r2SCAN+rVV10 run on Ge5P12Se5 [Pm] finished: unit cell volume = 979.0 Å³, number of atoms in the cell = 44
SevenNet-0 (machine-learned potential) run on La5NS4 [R-3m] finished: unit cell volume (hexagonal axes) = 717.9 Å³, number of atoms in the cell = 30
r2SCAN+rVV10 run on Cs2LiRhCl6 [P-3m1] finished: unit cell volume = 260.4 Å³, number of atoms in the cell = 10
r²SCAN run on Zr3PdPt2InAl2 [Amm2] finished: unit cell volume (Z = 2) = 329.6 Å³
r2SCAN+rVV10 run on CsRbC2O4 [Pmc21] finished: unit cell volume = 269.6 Å³, number of atoms in the cell = 16
PBEsol run on Cu3Sn [P-6m2] finished: unit cell volume = 60.24 Å³, number of atoms in the cell = 4, volume per atom = 15.06 Å³
PET-OMat-S (machine-learned potential) run on Cd2SeTe [P-4m2] finished: unit cell volume = 132.2 Å³, number of formula units Z = 1
r²SCAN run on InScSi2O7 [C2] finished: unit cell volume (Z = 2) = 258.7 Å³